Within HSE06 + SOC, holes in TiRuIrGa (F-43m) is found to have a Seebeck coefficient at 900 K (doping 1e+18 per cm³) of 150 μV/K, a Seebeck coefficient at 900 K (doping 1e+19 per cm³) of 239 μV/K and a Seebeck coefficient at 900 K (doping 1e+20 per cm³) of 174 μV/K.
Holes in MgSeO4 (Cmcm) was studied in HSE06 + SOC, where its Seebeck coefficient at 900 K (doping 1e+18 per cm³) equals 824 μV/K, its Seebeck coefficient at 900 K (doping 1e+19 per cm³) equals 626 μV/K, its Seebeck coefficient at 900 K (doping 1e+20 per cm³) equals 428 μV/K and its Seebeck coefficient at 900 K (doping 1e+21 per cm³) equals 234 μV/K.